Simulation summary

At the DFT-r2SCAN level, ScIn(PO4)2 in I-4m2 shows a κL (avg., isotopically pure, 300 K, r2SCAN-BTE) of 9.52 W/(m·K) and a four-phonon scattering rate of heat-carrying phonons normalized to their total rate at 300 K (Boltzmann equation, r2SCAN functional) of 6 %.
At the DFT-r2SCAN level, Hg2GeS4 in Pmn21 shows a κL (avg., isotopically pure, 300 K, r2SCAN-BTE) of 0.58 W/(m·K) and a four-phonon scattering rate of heat-carrying phonons normalized to their total rate at 300 K (Boltzmann equation, r2SCAN functional) of 25 %.